DFT results

| formula | space group | case | theory | remark | result |
|---|---|---|---|---|---|
| monoclinic Mn2CoO6 | C2/m | - | r2SCAN+U+rVV10 | - | single-crystal elastic constant C44 72.3 GPa; single-crystal elastic constant C55 89.9 GPa; single-crystal elastic constant C66 72.9 GPa; single-crystal elastic constant C15 68.8 GPa; single-crystal elastic constant C25 27.1 GPa; single-crystal elastic constant C35 84.6 GPa |
| La2SnBr2 | R-3m | -2% biaxial strain in the (0001) plane | HSE06+D3 | - | strain perpendicular to the (0001) plane 1.894 % |
| triclinic CuLi2KF8 | P-1 | - | HSE | - | theoretical direct band gap 1.78 eV |
| rhombohedral InY2P | R-3m | - | r2SCAN+rVV10 | - | atomic volume 26.0 Å^3/atom |
| tetragonal Sn2SbO6 | P42/mnm | - | r²SCAN | - | transparency bandwidth above the lowest plasmon energy 0.33 eV; spectral bandwidth of optical hyperbolicity 0.00 eV; C* 21; lightness index L* 41; CIELAB red–green component 7; b* value 20 |
| HfNiGa | P-62m | - | r²SCAN | - | incompressibility 163 GPa |
| Co3Ag | P-6m2 | Au substituting for Ag, 1 in 9 | PET-OMat-S (machine-learned potential) | - | substitution energy E_sub -0.25 eV |
| monoclinic C12H11Br4NO2 | P21 | - | r2SCAN+rVV10 | - | ΔE_hull 377 meV atom⁻¹; energy of cohesion 4.52 eV/atom; D_calc 2.43 g/cm³ |
| tetragonal Ta2CeCsO7 | P4/mmm | - | r2SCAN+U | - | electron effective mass 0.56 m0 |
| monoclinic AuAg2Ca8 | C2/m | - | r²SCAN | - | 450 nm reflectance 67 %; 550 nm reflectance 73 %; 633 nm reflectance 75 %; 650 nm reflectance 75 % |
| monoclinic Al7Mn5Zr | Cm | - | r²SCAN | - | total magnetic moment per atom 0.00 μB per atom |
| hexagonal In3Cu2PdMg3 | P-62m | - | r²SCAN | - | resistivity × MFP, worst axis 13.6 ×10⁻¹⁶ Ω m² |
| HfTi3Mn2 | P4/mmm | - | r²SCAN | - | single-crystal elastic constant C11 112 GPa; single-crystal elastic constant C12 46.8 GPa; single-crystal elastic constant C13 64.0 GPa; single-crystal elastic constant C33 108 GPa; single-crystal elastic constant C44 50.6 GPa; single-crystal elastic constant C66 58.7 GPa |
| skutterudite Rh2Ge3S3 | - | - | r²SCAN | - | B/G ratio 1.60; longitudinal sound velocity vL 6.11 km/s; transverse sound velocity 3.57 km/s; mean sound speed 3.96 km/s; Debye temp. 450 K; theoretical minimum κL 1.1 W/m·K |
| cubic Zn3CuTe4 | P-43m | +2% biaxial strain in the (110) plane | PBEsol+D3(BJ) | doubtful: the k-mesh, or the interpolation on it, may be too coarse | DOS within ~0.2 eV of EF 0.489 states/eV per atom |
| tetragonal Zr2Si | I4/mcm | +2.4% uniaxial strain along [110], other dimensions held | r²SCAN | - | average nearest-neighbour interatomic distance 2.785 Å; shortest center-to-vertex distance in the Zr coordination polyhedron 2.838 Å; longest Zr bond length in the first coordination shell 3.618 Å |
| Ti-Ta-O glass (cation ratio Ti:Ta = 75:25) | - | - | r2SCAN with HSE06's shift | a learned potential made the glass | theoretical Tauc optical gap 4.151 eV; refractive index (633 nm) 2.330 |
| HfZrO4 | Pc | Y on Hf's site next to Y on Hf's site, an ordered alloy | PBE0 | the host may rearrange around Y_Hf–Y_Hf(+2); the host may rearrange around Y_Hf–Y_Hf(+1) | (1+/2+) charge transition level above the VBM 0.86 eV |
| triclinic FePtCl6·6H2O | P-1 | - | r2SCAN+U+rVV10 | - | electric field gradient Vzz at Fe 20.1 ×10²¹ V/m²; η of the EFG at Fe 0.02 |
| monoclinic Zr2Se3S3 | Pm | at 600 K | r2SCAN+rVV10 | - | frequency ω at which the normalized cumulative κL reaches 50% 47 cm-1; frequency ω at which the normalized cumulative κL reaches 90% 128 cm-1 |
| monazite-type VLaO4 | - | O vacancy (Vac(O)), site 4e at 0.39 0.22 0.12 | r2SCAN with HSE06 band edges | further charges may be stable | (1+/2+) charge transition level above the VBM 3.35 eV; (1+/2+) charge transition level below the CBM 1.80 eV |
| tetragonal ZnIr3Ru2 | P4/mmm | - | r²SCAN | - | G 165 GPa; Young's modulus (Y) 418 GPa; Poisson ratio 0.26; D_calc 16.8 g/cm³; bulk modulus 291 GPa; universal elastic anisotropy index 0.29 |
| tetragonal FeOF | P42/m | - | r2SCAN+U | - | mean phonon frequency ⟨ω⟩ for Fe atoms 257 cm-1; mean phonon frequency ⟨ω⟩ for O atoms 460 cm-1; mean phonon frequency ⟨ω⟩ for F atoms 288 cm-1 |
| rhombohedral Pu3CoCs2O12 | R-3m | - | r²SCAN | - | total magnetic moment per atom 0.39 μB per atom |